We ran DFT (PBEsol) on Sc$_{2}$Ni$_{5}$RhB$_{4}$ (Cmmm) and found that its bulk modulus B$_{0}$ is 224 GPa.